Task: estimate the DFT-r2SCAN result for orthorhombic AlSnO4B (space group Pnma, orthorhombic).
Answer: hole Frohlich coupling 2.78, hole polaron binding 186 meV, hole polaron mass 2.2 m_e and mean longitudinal polar phonon 65 meV

Task: estimate the DFT-r2SCAN result for orthorhombic bismuth trifluoride.
Answer: hole Frohlich coupling 9.80 and mean longitudinal polar phonon 51 meV

Task: estimate the DFT-r2SCAN result for Ba2CePtO6 (space group Fm-3m).
Answer: hole Frohlich coupling 2.89, hole polaron binding 143 meV and mean longitudinal polar phonon 48 meV

Task: estimate the r²SCAN+rVV10 and r²SCAN result for trigonal Mo2WSe4S2 (space group P3m1, trigonal).
Answer: hole Frohlich coupling 0.027, hole polaron binding 1.0 meV and hole polaron mass 0.92 m_e

Q: What does DFT-r2SCAN give for Li3AuS2 (space group Ibam)?
A: The hole Frohlich coupling is 1.14, the hole polaron binding is 57 meV, the hole polaron mass is 0.57 m_e and the mean longitudinal polar phonon is 50 meV.

Task: estimate the r²SCAN+rVV10 and r²SCAN result for orthorhombic strontium calcium telluride (Sr2CaTe3) (space group Immm, orthorhombic).
Answer: hole Frohlich coupling 1.53, hole polaron binding 35 meV, hole polaron mass 0.75 m_e and mean longitudinal polar phonon 23 meV

Task: estimate the r²SCAN+rVV10 and r²SCAN result for KSbP2Se6 (space group P21).
Answer: hole Frohlich coupling 2.68, hole polaron binding 50 meV and mean longitudinal polar phonon 18 meV

Q: What does DFT-r2SCAN give for monoclinic BeGeAsP (space group Cc, monoclinic)?
A: The hole Frohlich coupling is 0.107, the hole polaron binding is 4.6 meV and the mean longitudinal polar phonon is 43 meV.

Task: estimate the DFT-r2SCAN result for monoclinic lanthanum oxyorthosilicate (La2SiO5) (space group P21/c, monoclinic).
Answer: hole Frohlich coupling 4.75, hole polaron binding 307 meV and mean longitudinal polar phonon 60 meV